Sr2Zn5Si3 in P4mm by r2SCAN → Re ε_r at 633 nm wavelength 7.7, imaginary part of the dielectric function at 633 nm 19
Ba2Au4Sn3Ge in P-4m2 by r2SCAN → Re ε_r at 633 nm wavelength -4.8, imaginary part of the dielectric function at 633 nm 15
BaRh5Sb3 in Cmcm by r2SCAN → Re ε_r at 633 nm wavelength -3.9, imaginary part of the dielectric function at 633 nm 21
Ca2AlSi3 in Imm2 by r2SCAN → Re ε_r at 633 nm wavelength -0.19, imaginary part of the dielectric function at 633 nm 11
NbCoNiZn in F-43m by r2SCAN → Re ε_r at 633 nm wavelength 2.5, imaginary part of the dielectric function at 633 nm 35
CeCu3Mn4O12 in Im-3 by r2SCAN+U → Re ε_r at 633 nm wavelength 5.4, imaginary part of the dielectric function at 633 nm 4.3
LiYCu2P2 in P-3m1 by r2SCAN → Re ε_r at 633 nm wavelength 8.9, imaginary part of the dielectric function at 633 nm 15
Zr2ZnAl3 in P6_3/mmc by r2SCAN → Re ε_r at 633 nm wavelength 4.4, imaginary part of the dielectric function at 633 nm 24
Hf2TiN3 in I4/mmm by r2SCAN → Re ε_r at 633 nm wavelength -16, imaginary part of the dielectric function at 633 nm 9.0
CaMg12 in I4/mmm by r2SCAN → Re ε_r at 633 nm wavelength -27, imaginary part of the dielectric function at 633 nm 13
ZrTi3As2 in I4mm by r2SCAN → Re ε_r at 633 nm wavelength -2.0, imaginary part of the dielectric function at 633 nm 19
PtCu2Au6 in C2/m by r2SCAN → Re ε_r at 633 nm wavelength -8.6, imaginary part of the dielectric function at 633 nm 12
Sc2CuAg in P4/mmm by r2SCAN → Re ε_r at 633 nm wavelength -3.4, imaginary part of the dielectric function at 633 nm 7.3
YSc2MgZn4 in R-3m by r2SCAN → Re ε_r at 633 nm wavelength 0.89, imaginary part of the dielectric function at 633 nm 18
AcThTe6 in Amm2 by r2SCAN+rVV10 → Re ε_r at 633 nm wavelength 0.71, imaginary part of the dielectric function at 633 nm 3.7
Sr5Ni2Zn5 in C2/m by r2SCAN → Re ε_r at 633 nm wavelength -6.6, imaginary part of the dielectric function at 633 nm 12
RhIn6Bi2 in P-62m by r2SCAN+rVV10 → Re ε_r at 633 nm wavelength -14, imaginary part of the dielectric function at 633 nm 29
La2NiSiN in P2_1/m by r2SCAN → Re ε_r at 633 nm wavelength 5.0, imaginary part of the dielectric function at 633 nm 9.9
PdPt2Al2 in P4/mbm by r2SCAN → Re ε_r at 633 nm wavelength -2.2, imaginary part of the dielectric function at 633 nm 18
Ni3P2 in C2/m by r2SCAN → Re ε_r at 633 nm wavelength -1.8, imaginary part of the dielectric function at 633 nm 14
Y2TiIr2 in C2/c by r2SCAN → Re ε_r at 633 nm wavelength 3.1, imaginary part of the dielectric function at 633 nm 17
HoMo3B7 in Pnma by r2SCAN → Re ε_r at 633 nm wavelength 5.7, imaginary part of the dielectric function at 633 nm 22
Ru2SnSi in P4/mmm by r2SCAN → Re ε_r at 633 nm wavelength 6.4, imaginary part of the dielectric function at 633 nm 19
Rh3CuB2 in Ibam by r2SCAN → Re ε_r at 633 nm wavelength -3.4, imaginary part of the dielectric function at 633 nm 18
LaZn3 in Cmcm by r2SCAN → Re ε_r at 633 nm wavelength -4.6, imaginary part of the dielectric function at 633 nm 29
YAu2Al3 in C2/m by r2SCAN → Re ε_r at 633 nm wavelength -0.21, imaginary part of the dielectric function at 633 nm 18
TiPd4Zn2In in P4/mmm by r2SCAN → Re ε_r at 633 nm wavelength 3.6, imaginary part of the dielectric function at 633 nm 23
Au4Sn2GeBi in I4/mmm by r2SCAN → Re ε_r at 633 nm wavelength -29, imaginary part of the dielectric function at 633 nm 23
Cu3Sn in P6_3/mmc by r2SCAN → Re ε_r at 633 nm wavelength -2.3, imaginary part of the dielectric function at 633 nm 26
Sr3Ir2In3 in C2/m by r2SCAN → Re ε_r at 633 nm wavelength -3.9, imaginary part of the dielectric function at 633 nm 12
TiMoGe4 in Cmmm by r2SCAN → Re ε_r at 633 nm wavelength 6.0, imaginary part of the dielectric function at 633 nm 26
CaY2Se3 in Immm by r2SCAN → Re ε_r at 633 nm wavelength -2.0, imaginary part of the dielectric function at 633 nm 1.5